NaAg2PS4 in I-42m, no. 121 was studied in PBE+D4, where its unit-cell volume equals 350.4 Å³ and its number of formula units Z equals 2.